First-principles data

crystal & space group & functional & result \\
\hline
In3GaN4 & I-42m & DFT-LDA & unit cell volume 224.1 Å³; number of formula units Z 2; volume per atom 14.01 Å³ \\
AgFe2IO6 & R3 & r²SCAN+rVV10 & conventional cell volume (hexagonal axes) 361.0 Å³; number of formula units Z 3 \\
YGa5N6 & P-3m1 & r²SCAN & volume of the unit cell (12 atoms) 123.3 Å³ \\
Al$_2$CGe & #194 & DFT-LDA & volume of the conventional unit cell 101.4 Å³; number of atoms in the cell 8; volume per atom 12.67 Å³ \\
Li3SbO4 & P2/c & HSE & unit cell volume 150.4 Å³; number of formula units Z 2; volume per atom 9.400 Å³ \\
tetragonal silicon(IV) sulfide & - & PBE+D3 & unit cell volume (Z = 4) 264.6 Å³; volume per atom 22.05 Å³ \\
In2NSb & R3m & r²SCAN & unit cell volume (hexagonal axes) 289.1 Å³; number of atoms in the cell 12; volume per atom 24.09 Å³ \\
ordered In$_{0.2}$Al$_{0.8}$As & #4 & r²SCAN+rVV10 & conventional cell volume (40 atoms) 946.0 Å³ \\
Fe2Co & C2/m & MEAM (force field) & volume of the conventional unit cell (Z = 2) 69.87 Å³; volume per atom 11.65 Å³ \\
Na$_2$RbPS$_4$ & #121 & PET-OMat-S (machine-learned potential) & unit-cell volume 427.5 Å³; number of atoms in the cell 16 \\
YPtSiGe & #12 & GGA-PBEsol & volume of the conventional unit cell (32 atoms) 591.2 Å³ \\
Mg$_2$AsI & #160 & PET-MAD-S 1.6 (machine-learned potential) & cell volume (hexagonal axes) 383.3 Å³; number of atoms in the cell 12 \\
Ti4CN3 & Cmmm & GFN1-xTB (tight binding) & unit cell volume 149.8 Å³; number of formula units Z 2; volume per atom 9.363 Å³ \\
C10H8N2O7P2Sn3 & P-1 & r²SCAN+rVV10 & cell volume V 783.4 Å³; number of atoms in the cell 64 \\
CaTaNbO$_6$ & #8 & r²SCAN & cell volume 247.8 Å³; number of atoms in the cell 18 \\
SrAlSn & P3m1 & DFT-LDA & unit cell volume 245.0 Å³; number of atoms in the cell 9; volume per atom 27.22 Å³ \\
LaNi$_2$In & #166 & HSE12s+SOC & volume of the unit cell (hexagonal axes) 239.0 Å³; number of formula units Z 3 \\
LiBa2AgSb2 & P-6m2 & vdW-DF-cx & unit cell volume (6 atoms) 185.8 Å³; volume per atom 30.97 Å³ \\
Sc5Te8 & C2/m & r²SCAN+rVV10 & cell volume 783.1 Å³; number of atoms in the cell 26 \\
D022 niobium trialuminide & - & HSE & cell volume 125.8 Å³; number of formula units Z 2 \\
Sr$_3$SiH$_2$ & #63 & PET-OMat-S (machine-learned potential) & volume of the unit cell 613.0 Å³; number of atoms in the cell 24 \\
Li$_2$Co$_2$(PO$_4$)(P$_2$O$_7$) & #8 & r²SCAN+U & cell volume (Z = 2) 386.6 Å³ \\
ordered K$_{0.5}$Li$_{0.5}$Ta$_{0.5}$Nb$_{0.5}$O$_3$ & #146 & SevenNet-0 (machine-learned potential) & unit-cell volume (hexagonal axes, 30 atoms) 390.6 Å³ \\
Cs2MnTe2 & Ibam & GGA-PBEsol & unit cell volume 844.2 Å³; number of formula units Z 4 \\
orthorhombic neodymium ferrite & - & optB88-vdW & volume of the unit cell 239.8 Å³; number of atoms in the cell 20 \\
gamma-molybdenum monocarbide & #187 & DFT-LDA & cell volume 20.05 Å³; number of atoms in the cell 2 \\
In$_2$ScAlO$_4$ & #164 & PBE+U & unit-cell volume 107.9 Å³; number of formula units Z 1 \\
ordered LiSn$_{0.5}$Ge$_{0.5}$Se$_2$ & #8 & HSE & cell volume V 400.0 Å³; number of atoms in the cell 16; volume per atom 25.00 Å³ \\
trigonal elemental selenium & #154 & PET-OMat-S (machine-learned potential) & volume of the unit cell 89.58 Å³; number of atoms in the cell 3 \\
L12 PdCu$_3$ & - & LAK & cell volume 53.52 Å³; number of atoms in the cell 4; volume per atom 13.38 Å³ \\
Ca2PI & R-3m & PBE+D3 & cell volume V (hexagonal axes, 12 atoms) 349.5 Å³ \\
SrMn$_2$As$_2$ & #164 & B3LYP & conventional cell volume (5 atoms) 123.4 Å³; volume per atom 24.68 Å³ \\